{"compound": "cubic In13Ni4Y3", "space_group": "Pm-3n", "method": "r2SCAN", "unit cell volume (Z = 2) [Å³]": 857.2, "volume per atom [Å³]": 21.43}
{"compound": "tetragonal AlNb2Sc", "space_group": "P4/mmm", "method": "r2SCAN", "volume of the unit cell [Å³]": 73.60, "number of atoms in the cell": 4}
{"compound": "orthorhombic CO4Si", "space_group": "Cmmm", "method": "PBEsol", "unit cell volume (Z = 2) [Å³]": 90.36}
{"compound": "orthorhombic Cu3S2Se", "space_group": "Cmcm", "method": "r2SCAN", "volume of the unit cell [Å³]": 431.0, "number of atoms in the cell": 24}
{"compound": "monoclinic Co4Ge", "space_group": "C2/c", "method": "PET-OMat-S (machine-learned potential)", "unit-cell volume (20 atoms) [Å³]": 228.9, "volume per atom [Å³]": 11.45}
{"compound": "triclinic Al5AsP2Sb2", "space_group": "P1", "method": "PBEsol", "cell volume V [Å³]": 240.5, "number of formula units Z": 1, "volume per atom [Å³]": 24.05}
{"compound": "trigonal NSc3Zr5", "space_group": "P3m1", "method": "r2SCAN", "cell volume [Å³]": 193.6, "number of formula units Z": 1}
{"compound": "orthorhombic KNi2P2Sb2", "space_group": "Immm", "method": "r2SCAN", "unit cell volume (Z = 2) [Å³]": 312.5, "volume per atom [Å³]": 22.32}